Simulation summary

r2SCAN meta-GGA predicts that CaBe2Ge2-type Co₂UP₂ has a shear elastic modulus of 95.4 GPa, a Young's modulus E of 243 GPa, a negative ratio of transverse to axial strain of 0.27, a density of 9.97 g/cc, a bulk modulus of 179 GPa and an A^U of 0.13. HSE06 hybrid DFT predicts that interstitial P in CuMgP in Pnma has a (0/-1) charge transition level above the VBM of 0.01 eV and a (0/-1) charge transition level below the CBM of 0.48 eV.